First-principles data

DFT-r2SCAN predicts that V2Pd6Zn [Fmmm, No. 69] has a net spin moment of 0.00 μ_B/atom.
DFT-r2SCAN gives MnCoAl2 [P4/mmm, No. 123] a net spin moment of 0.64 μ_B/atom.